Simulation summary

Task: estimate the DFT (r2SCAN) result for Nb2 Se4 Ta1 (C2/m).
Answer: net spin moment 0.0 μB/atom

Task: estimate the r²SCAN+U result for Np1 O6 Ra3 (C2/m).
Answer: net spin moment 0.0 μB/atom

Task: estimate the DFT (r2SCAN) result for Ir1 P2 Ti6 (P$\bar{6}$2m).
Answer: net spin moment 0.0 μB/atom

Q: What does r²SCAN+U give for F4 Mn3 O2 (P4$_{2}$/mnm)?
A: The net spin moment is 0.0 μB/atom.

Q: What does r²SCAN+U give for Gd3 Mo1 O7 (P2$_{1}$2$_{1}$2$_{1}$)?
A: The net spin moment is 0.0 μB/atom.

Q: What does LAK give for beta-Nb$_{3}$Br$_{8}$ (remark: in its own antiferromagnetic order)?
A: The net spin moment is 0.0 μB/atom.

Q: What does MGGAC give for C2 Mn1 N2 S2 (C2/m) (spins parallel)?
A: The net spin moment is 0.7 μB/atom.

Task: estimate the DFT (r2SCAN) result for As4 Be1 Ga2 Sn1 (I$\bar{4}$).
Answer: net spin moment 0.0 μB/atom